- SrPdZnGe₂ [I4̄m2, no. 119]: r2SCAN reflectance (450 nm) 50 %, reflectance (550 nm) 41 %, reflectance (633 nm) 40 %, reflectance (650 nm) 39 %
- In₂Se₂S [C2/m, no. 12], mobile electrons: r2SCAN+SOC Seebeck coefficient at 600 K (doping 1e+18 per cm³) -408 μV/K, Seebeck coefficient at 600 K (doping 1e+19 per cm³) -235 μV/K, Seebeck coefficient at 600 K (doping 1e+20 per cm³) -151 μV/K, Seebeck coefficient at 600 K (doping 1e+21 per cm³) -72 μV/K
- Na₆MnO₄ [P6₃mc, no. 186]: r2SCAN+U (remark: without LO-TO splitting) highest zone-center phonon frequency 527 cm-1
- SrCa3Hf4O12 [Pm]: HSE06 calculated least direct gap 6.07 eV, density 7.13 g/cm³, energy above competing phases 7 meV/atom